compound, symmetry, theory, result
CsTlNpBr6, P-31c, r2SCAN+U, EFG Vzz (Br) 13.1 ×10²¹ V/m²; asymmetry parameter η of the Br EFG tensor 0.33; size of the Br NMR quadrupolar coupling CQ 97.8 MHz; position of the highest-frequency peak in the bromine NQR spectrum 49.8 MHz
MgAg5Sn, C2/c, r2SCAN, EFG Vzz (Mg) 1.81 ×10²¹ V/m²; asymmetry parameter η of the Mg EFG tensor 0.06; size of the Mg NMR quadrupolar coupling CQ 8.71 MHz; position of the highest-frequency peak in the magnesium NQR spectrum 2.61 MHz; EFG Vzz (Sn) 10.6 ×10²¹ V/m²; asymmetry parameter η of the Sn EFG tensor 0.84
SrMgAg4Sn2, R-3m, r2SCAN, EFG Vzz (Sr) -0.13 ×10²¹ V/m²; asymmetry parameter η of the Sr EFG tensor 0.00; size of the Sr NMR quadrupolar coupling CQ 0.928 MHz; position of the highest-frequency peak in the strontium NQR spectrum 0.155 MHz; EFG Vzz (Mg) 0.13 ×10²¹ V/m²; asymmetry parameter η of the Mg EFG tensor 0.00
Cs3Ti2Cl9, P63/mmc, r2SCAN+U+rVV10, EFG Vzz (Ti) -8.28 ×10²¹ V/m²; asymmetry parameter η of the Ti EFG tensor 0.00; size of the Ti NMR quadrupolar coupling CQ 49.4 MHz; position of the highest-frequency peak in the titanium NQR spectrum 10.6 MHz